{"formula": "IrSn", "sg": "P-62m", "xc": "GGA-PBEsol", "resistivity of a square wire of width 8 nm at 300 K, including spin-orbit coupling [μΩ-cm]": 4.5}